Computed values

Crystal	Symmetry	Theory	Result
Al1 As1 In1 Sb1	R3m, no. 160	PET-OMat-S (machine-learned potential)	volume of the conventional unit cell (hexagonal axes) 358.0 Å³; number of atoms in the cell 12
Ge1 Mg1 N2	R-3m, no. 166	hybrid DFT (HSE06)	cell volume (hexagonal axes) 111.9 Å³; number of atoms in the cell 12; volume per atom 9.329 Å³
RbNbCl6 (rubidium niobium chloride)	R-3, no. 148	PET-OMAD-S (machine-learned potential)	unit cell volume (hexagonal axes) 665.1 Å³; number of formula units Z 3; volume per atom 27.71 Å³
W3Co2Al intermetallic	P2, no. 3	DFT (r2SCAN)	conventional cell volume 976.3 Å³; number of atoms in the cell 72